MgAl₂P₂ (space group P6₃/mmc)
functional: r2SCAN+rVV10
D_calc: 2.41 g/cc
energy relative to the most stable decomposition products: 101 meV/atom
crystal binding energy relative to isolated atoms: 3.85 eV per atom

chalcopyrite ZnSnAs₂
functional: r2SCAN, of the electrons alone, at long wavelengths
birefringence magnitude: 0.001
n: 3.690